Computed values

monoclinic Ca2ZnO2Br2 (C2/m); HSE06; lowest zone-center optical phonon frequency (negative if imaginary): 55.54 cm⁻¹
scheelite-type LaAsO4, at a pressure of 1.5 GPa; PBEsol; lowest zone-center optical phonon frequency (negative if imaginary): 112.3 cm⁻¹; average ε∞: 4.101; static refractive index n(0) averaged over directions: 2.025; optical anisotropy Δn (ne − no): -0.014
MgIr3 (Imm2), -0.75% biaxial strain in the (001) plane; PET-OMat-S (machine-learned potential); lowest zone-center optical phonon frequency (negative if imaginary): 121.7 cm⁻¹
Cd3Zn2S4Te (R3m); Stillinger-Weber (force field); lowest zone-center optical phonon frequency (negative if imaginary): 45.27 cm⁻¹
orthorhombic scandium molybdenum nitride (ScMoN3) (Pmc21); PET-OMat-S+D3(BJ) (machine-learned potential); lowest zone-center optical phonon frequency (negative if imaginary): 77.67 cm⁻¹
tetragonal Sb4AlNAs4 (I-4); PET-OMAD-S (machine-learned potential); lowest zone-center optical phonon frequency (negative if imaginary): 42.37 cm⁻¹
BaSrCa2P2O (I4mm), -1% uniaxial strain along [001]; HISS; lowest zone-center optical phonon frequency (negative if imaginary): 84.78 cm⁻¹
YTiNi4Ga2 (P-6m2); PBEsol; lowest zone-center optical phonon frequency (negative if imaginary): 87.55 cm⁻¹; phonon-limited in-plane resistivity ρab at room temperature: 25.58 μΩ-cm; ρc (phonon-limited, 300 K): 65.99 μΩ-cm; λ: 0.449; electron mean free path at room temperature: 3.964 nm
monoclinic barium calcium lead sulfide (BaCa2Pb3S6) (C2/m); r2SCAN; lowest zone-center optical phonon frequency (negative if imaginary): 38.85 cm⁻¹; average ε∞: 6.745; static refractive index n(0) averaged over directions: 2.597
trigonal InGa5P3Sb3 (P3m1); PBEsol; lowest zone-center optical phonon frequency (negative if imaginary): 24.69 cm⁻¹
rhombohedral copper yttrium telluride (CuYTe2) (R3m), lattice parameters set to CuInTe2 values; HSE06; lowest zone-center optical phonon frequency (negative if imaginary): 13.80 cm⁻¹
Te (P3121); r2SCAN; lowest zone-center optical phonon frequency (negative if imaginary): 81.53 cm⁻¹
cubic francium lutetium silver bromide (Fr2LuAgBr6) (Fm-3m), ε_[110] = +0.75%, uniaxial; PBEsol; lowest zone-center optical phonon frequency (negative if imaginary): 17.90 cm⁻¹; average ε∞: 3.917; static refractive index n(0) averaged over directions: 1.979
triclinic ZnYGaSe2STe (P1), lattice parameters set to ZnInGaSe2STe values; r2SCAN; lowest zone-center optical phonon frequency (negative if imaginary): 47.11 cm⁻¹
Cs2Ag2SeTe (P-6m2); AM05; lowest zone-center optical phonon frequency (negative if imaginary): 36.09 cm⁻¹
monoclinic magnesium vanadium oxide (MgV2O6) (C2/m); PBEsol (remark: doubtful: this method may have relaxed the cell to another structure than the given one); lowest zone-center optical phonon frequency (negative if imaginary): 90.28 cm⁻¹; average ε∞: 4.098
Rh2CuPb (Fm-3m); r2SCAN; lowest zone-center optical phonon frequency (negative if imaginary): 148.4 cm⁻¹
B2NP (P-4m2), at 2 GPa; vdW-DF3-opt2; lowest zone-center optical phonon frequency (negative if imaginary): 408.8 cm⁻¹
Ag2HgSnS3Se (Cm); PET-OMAD-S+D3(BJ) (machine-learned potential); lowest zone-center optical phonon frequency (negative if imaginary): 17.22 cm⁻¹
trigonal francium rubidium silver telluride (FrRbAg2Te2) (P-3m1), lattice parameters set to FrKAg2Te2 values; PBEsol; lowest zone-center optical phonon frequency (negative if imaginary): 39.28 cm⁻¹
trigonal strontium scandium zirconium oxide (Sr3Sc2ZrO9) (P-3m1); SevenNet-0 (machine-learned potential); lowest zone-center optical phonon frequency (negative if imaginary): -132.7 cm⁻¹
rhombohedral Au-Cu-In compound Au2CuIn4 (R-3m); HSE06; lowest zone-center optical phonon frequency (negative if imaginary): 44.92 cm⁻¹
tetragonal yttrium iron gallium carbide (YFe2Ga2C) (P4/mmm), (001)-plane biaxial strain: -1.5%; r2SCAN; lowest zone-center optical phonon frequency (negative if imaginary): 133.2 cm⁻¹
cubic Hf-Rh-Cu compound HfRh2Cu (Fm-3m); SevenNet-l3i5 (machine-learned potential); lowest zone-center optical phonon frequency (negative if imaginary): 104.0 cm⁻¹
hexagonal perovskite Ba5Ta4O15, +1.6% [1-100] uniaxial strain, lateral dimensions fixed; r2SCAN; lowest zone-center optical phonon frequency (negative if imaginary): 57.58 cm⁻¹
tetragonal InAl2NAs2 (I-4m2), (001)-plane biaxial strain: +1%; r2SCAN; lowest zone-center optical phonon frequency (negative if imaginary): 64.07 cm⁻¹
Ta2PtCu3 (R-3m); HSE06; lowest zone-center optical phonon frequency (negative if imaginary): 59.28 cm⁻¹
tetragonal LiY2AuO2Te2 (P-4m2); LDA; lowest zone-center optical phonon frequency (negative if imaginary): 40.86 cm⁻¹
tetragonal Ba4BiTe2I (I4/mmm); PBEsol; lowest zone-center optical phonon frequency (negative if imaginary): 36.95 cm⁻¹
K2BaSnI6 (R3), +1.6% uniaxial strain along [11-20]; r2SCAN; lowest zone-center optical phonon frequency (negative if imaginary): 28.91 cm⁻¹
SrCaIr4Ge4 (Cmmm), +1% biaxial strain in the (001) plane; PET-OMat-S (machine-learned potential); lowest zone-center optical phonon frequency (negative if imaginary): 68.10 cm⁻¹
rhombohedral MgZn4SSe4 (R3m), at a pressure of 3 GPa; PBEsol; lowest zone-center optical phonon frequency (negative if imaginary): 29.79 cm⁻¹; average ε∞: 6.541; static refractive index n(0) averaged over directions: 2.558; optical anisotropy Δn (ne − no): -0.032